First-principles data

r²SCAN+rVV10 with HSE06 band edges run on cubic PbF2(110)/monoclinic ZnWO4(110) heterojunction finished: band offset VBM(PbF2) − VBM(ZnWO4) = -0.00266 eV, band offset CBM(PbF2) − CBM(ZnWO4) = 1.08 eV
r2SCAN meta-GGA run on film of Mg3La on AlGaN2(0001) finished: specific interfacial energy = 0.17 J/m²
r2SCAN meta-GGA run on CuIn3P2S2 [P-4m2] finished: percent change in lattice parameter a per 1% change in volume = 0.31, Δc/c (%) per 1% ΔV/V = 0.38
r²SCAN+rVV10 run on cubic Cs2PtCl6(110) covered by orthorhombic TlI(010) finished: work of separation per unit area = 0.17 J/m², shortest interatomic distance across the interface = 3.29 Å, dipole-induced potential shift at the interface = -0.16 eV
r2SCAN meta-GGA run on tetragonal Ba3Au2Zn [P4/mmm] finished: N(EF) including spin-orbit coupling = 0.83 per eV per atom
r²SCAN shifted to the HSE06 gap run on orthorhombic Ca2PaS4 [Pbam] finished: calculated absorption threshold measured from the band-gap energy = 0.15 eV, direct absorption edge (α = 10 μm⁻¹) = 4.80 eV, α at 589 nm (direct transitions only) = 0.0074 per μm, ideal PCE at 0.5 μm absorber thickness (direct transitions only) = 14.4 %
r2SCAN meta-GGA run on hexagonal Y3Cu4Si2 [P-62m] finished: DOS at EF = 0.48 per eV per atom
r²SCAN with spin–orbit coupling run on orthorhombic K2TeOF4 [Cmcm] finished: band gap Eg including spin-orbit coupling (r2SCAN) = 5.41 eV
r2SCAN meta-GGA run on cubic MgTe [F-43m], +1% uniaxial strain along [110] finished: calculated Eg = 3.1 eV [experiment: unstrained MgTe (zincblende, F-43m): band gap = 3.4 eV (direct, low temperature)]
r²SCAN+U run on trigonal K3NaFe2O8 [P-3m1] finished: highest spin moment in any atom-centred sphere = 1.41 Bohr magnetons
r2SCAN meta-GGA run on tetragonal GaRuSbO6 (110) surface [P4_2nm], outermost layer O (out of 3 O), subsurface 2 O (out of 3 O) and Ga2Ru2Sb2O6 finished: vertical relaxation of surface oxygen (negative towards the centre of the slab) = -0.08 Å
r2SCAN meta-GGA run on tetragonal SrRhAgGe [P4/nmm] finished: maximum ρλ over the transport axes = 26.1 ×10⁻¹⁶ Ω m²
r²SCAN+rVV10 run on monoclinic Cd2Ge2As3P [C2], at 600 K finished: lattice thermal conductivity = 3.2 W m⁻¹ K⁻¹, lattice thermal conductivity without isotope scattering = 3.2 W m⁻¹ K⁻¹, lattice thermal conductivity including grain-boundary scattering (100 nm grains) = 1.7 W m⁻¹ K⁻¹, thermal diffusivity of the lattice = 1.9 mm²/s, CV/V = 1.68 MJ/(m³ K), anharmonic phonon line width in % of frequency (heat-capacity-weighted average) = 2.9
r²SCAN+U run on Ca2MnHfO6 [P21/c] finished: stiffness matrix element C46 = 4.5 GPa
r2SCAN meta-GGA run on type-II clathrate Ge [Fd-3m], at 300 K finished: lattice thermal conductivity = 25 W m⁻¹ K⁻¹, lattice thermal conductivity without isotope scattering = 28 W m⁻¹ K⁻¹, lattice thermal conductivity including grain-boundary scattering (100 nm grains) = 4.6 W m⁻¹ K⁻¹, thermal diffusivity of the lattice = 17 mm²/s, CV/V = 1.47 MJ/(m³ K), anharmonic phonon line width in % of frequency (heat-capacity-weighted average) = 0.35 [experiment: Ge (cubic, Fd-3m): thermal conductivity = 0.586 W/(cm K), or 58.6 W/(m K) (300 K)]
r²SCAN with spin–orbit coupling run on orthorhombic LiGeNbO5 [Pnma], electron transport finished: S (600 K, doping 1e+18 cm⁻³) = -777 μV/K, S (600 K, doping 1e+19 cm⁻³) = -578 μV/K, S (600 K, doping 1e+20 cm⁻³) = -381 μV/K, S (600 K, doping 1e+21 cm⁻³) = -191 μV/K
r²SCAN with HSE06 band edges run on tetragonal BeZnSi2As4 [I-4], vacancy on the beryllium sublattice, in the growth that favours it most finished: defect formation energy of the +2 charge state for EF at the valence band edge = 2.48 eV, defect formation energy of the 0 charge state for EF at the valence band edge = 2.09 eV, defect formation energy of the -1 charge state for EF at the valence band edge = 2.31 eV, defect formation energy of the -2 charge state for EF at the valence band edge = 2.82 eV
r2SCAN meta-GGA run on rhombohedral La2CSe [R-3m] finished: EF-referenced center of mass of the occupied Se 4p partial DOS = -2.99 eV
r2SCAN meta-GGA run on orthorhombic Pd6BiSb [Pmma] finished: real part of the relative permittivity at 633 nm = -5.5, imaginary permittivity ε″ at 633 nm = 19
r2SCAN meta-GGA run on tetragonal Sc4Mg3Rh [P4/mmm] finished: volume-normalised absorption cross-section of a small spherical particle in water over 400–700 nm = 24 μm²/μm³, volume-normalised absorption cross-section of a small spherical particle in water over 700–1350 nm = 7.3 μm²/μm³
DFT (PBEsol) run on rhombohedral Cd2BiSbO6 [R-3] (remark: without LO-TO splitting) finished: ω_max(Γ) = 625 cm^-1
r2SCAN meta-GGA run on orthorhombic Bi2SiO5 [Cmc2_1] finished: wavenumber of the lowest-lying optical phonon at the Brillouin zone centre (negative if imaginary) = 55.48 cm^-1, relative permittivity εr (electronic contribution, averaged over directions) = 4.551, mean long-wavelength refractive index = 2.133
r²SCAN+rVV10 run on rhombohedral BaCu [R-3m] finished: layer exfoliation energy = 38.91 meV/Å²
r2SCAN meta-GGA run on orthorhombic CaY2Mg2 [Cmcm] finished: DOS at EF = 0.83 per eV per atom